Simulation summary

Ag-Ga compound Ag4Ga3 (I4mm, #107) by DFT-r2SCAN → unit cell volume 241.1 Å³, number of formula units Z 2
molybdenum telluride MoTe2 (P21/m, #11) by DFT (LDA) → unit cell volume 297.4 Å³, number of atoms in the cell 12
TlPSSe2 (Immm, #71) by DFT-PBEsol → unit cell volume 508.2 Å³, number of atoms in the cell 20
manganese iodide MnI2 (P-3m1, #164) by vdW-DF2 → unit cell volume 111.4 Å³, number of formula units Z 1
magnesium cadmium indium iodide MgCdIn2I6 (P21/m, #11) by r2SCAN+rVV10 → unit cell volume 712.8 Å³, number of atoms in the cell 20
Hf-Au compound HfAu3 (Pmmn, #59) by DFT-PBEsol → unit cell volume (Z = 2) 140.4 Å³, volume per atom 17.55 Å³
NbWSSe3 (P3m1, #156) by HSE06+D3(BJ) → unit cell volume (Z = 1) 114.3 Å³
Ba2NCl (R-3m) by r2SCAN+rVV10 → unit cell volume (hexagonal axes) 327.2 Å³, number of formula units Z 3, volume per atom 27.27 Å³
Ru-Al compound RuAl5 (Pmmm, #47) by DFT-HSE06 → unit cell volume (6 atoms) 89.86 Å³
manganese nickel antimonide MnNiSb2 (P-3m1, #164) by SevenNet-l3i5 (machine-learned potential) (remark: not the ground state) → unit cell volume (Z = 1) 74.97 Å³
thorium platinum germanide ThPt4Ge12 (Im-3, #204) by DFT-r2SCAN → unit cell volume 642.3 Å³, number of atoms in the cell 34
HgSbF3 (R3m, #160) by rev-vdW-DF2 → unit cell volume (hexagonal axes, 15 atoms) 328.1 Å³
La-Fe compound LaFe2 (Fd-3m, #227) by DFT-PBEsol → unit cell volume (24 atoms) 386.4 Å³
barium fluoride BaF2 (P42/mnm, #136) by DFT-HSE06 → unit cell volume 143.8 Å³, number of atoms in the cell 6
CS2 (P42/mnm, #136) by optPBE-vdW → unit cell volume 169.6 Å³, number of formula units Z 2
L10 FePt (P4/mmm, #123) by DFT-PBEsol → unit cell volume 26.82 Å³, number of atoms in the cell 2
Ca-Cu-Ga compound CaCu2Ga5 (Immm, #71) by DFT-r2SCAN → unit cell volume 272.5 Å³, number of formula units Z 2
Zr-Mo-Cu compound Zr2MoCu (P4/mmm, #123) by DFT (LDA) → unit cell volume 67.63 Å³, number of atoms in the cell 4, volume per atom 16.91 Å³
CuAgCdGeS3Se (P1, #1) by DFT-r2SCAN → unit cell volume (Z = 1) 176.6 Å³, volume per atom 22.07 Å³
HfZr3GeO10 (R3m, #160) by DFT-r2SCAN → unit cell volume (hexagonal axes, Z = 3) 474.7 Å³, volume per atom 10.55 Å³
scandium gallium nitride Sc3GaN4 (P4/mmm, #123) by SevenNet-0 (machine-learned potential) → unit cell volume 88.33 Å³, number of formula units Z 1
Ru-Ta-Mo-Ni compound Ru6Ta5MoNi4 (Fmm2, #42) by DFT-PBEsol → unit cell volume (64 atoms) 901.3 Å³
Pd4Ni2Si7Ge (Cm, #8) by DFT-PBEsol → unit cell volume 412.2 Å³, number of formula units Z 2
lithium arsenide Li3As (Fm-3m, #225) by SCAN → unit cell volume (Z = 4) 223.7 Å³